First-principles data

Crystal, Symmetry, Case, Theory, Result
ZnInPS, R3m, "N_S, at the defect's most favorable μ limit", r2SCAN with HSE06 band edges, "E_f(q = 0, E_F = E_VBM) 2.41 eV; E_f(q = -1, E_F = E_VBM) 2.46 eV"
Tb2SiCl2, P-3m1, "Tb vacancy, in the growth that favours it most", r2SCAN+rVV10 with HSE06 band edges, defect formation energy at mid-gap 3.68 eV
Y4TaN5, I4, -, r2SCAN meta-GGA, crystal density 7.36 g/cm³; formation energy ΔE_cp relative to the most competing phases 63 meV/atom; crystal binding energy relative to isolated atoms 6.61 eV/atom; total DOS at the Fermi energy 0.22 per eV per atom
MgW2O6, Pmn21, -, optB88-vdW, density of states N(E) averaged over approximately E_F ± 0.4 eV 0.341 states/eV per atom